DFT results

[the study of adsorption in HSE06+D4 (starting from r2SCAN's structures)] α-SrCN2 (space group Pnma), (100) surface: HSE06-D4 Ead of H = 1.45 eV